First-principles data

r2SCAN run on VMn2Co3As3 (space group Amm2) finished: mass density = 7.83 g/cm^3, E_hull (compound itself excluded from the hull) = 49 meV/atom, energy of cohesion = 4.09 eV/atom, electronic density of states at the Fermi level N(E_F) = 0.42 per eV per atom
PET-OMat-S (machine-learned potential) run on WNbCSi (space group Pmm2) finished: bulk modulus K = 222 GPa
PBE run on CuPdO2 (space group Pmna) finished: V/N = 12.0 A^3/atom
r2SCAN run on Cr2TiO8 (space group C2/m), no spin finished: mass density = 3.02 g/cm^3, energy of cohesion = 5.26 eV/atom
PBEsol run on sphalerite ZnSe, P = 1 GPa finished: G_Hill = 28.70 GPa, E_VRH = 75.80 GPa, elastic constant C11 = 93.88 GPa, elastic constant C12 = 58.78 GPa, elastic constant C44 = 39.90 GPa; vs expt.: ZnSe (F-43m) at ambient pressure: shear modulus 28.5 GPa (polycrystal), Young's modulus 67 GPa (polycrystal, standard CVD), C44 44.1 GPa (298 K); ZnSe (cubic, F-43m) at ambient pressure: C11 85 GPa (single crystal, 298 K), C12 48.8 GPa (293 K)
r²SCAN+rVV10 run on Tl2ThSnTe4 (space group P2/c) finished: theoretical energy gap = 1.20 eV
r2SCAN run on Ba(NH2)2 (space group C2/m) finished: mass density = 3.27 g/cm^3, E_hull (compound itself excluded from the hull) = -74 meV/atom, energy of cohesion = 3.59 eV/atom; vs expt.: Ba(NH2)2 (Cc): density 3.38 g/cm³ (pycnometry)
PBEsol with the coupling to phonons run on PtMoS (space group P4/nmm) finished: γ = 5.10 mJ/(mol K²)
rVV10 run on PbGeSe2Te, sheet, two layers, turned 180°, Se over Te (remark: doubtful) finished: work function = 5.83 eV
SevenNet-l3i5 (machine-learned potential) run on Ca3BN3 (space group P4/mmm), -1.2% biaxial strain in the (001) plane finished: minimum optical phonon frequency ω_min at the Γ point (imaginary modes negative) = 99.54 cm^-1
LDA run on GaB2As2Sb (space group I-4m2) finished: minimum optical phonon frequency ω_min at the Γ point (imaginary modes negative) = 86.54 cm^-1
PBE run on orthorhombic perovskite NaSbO3 finished: enthalpy of formation = -1.50 eV/atom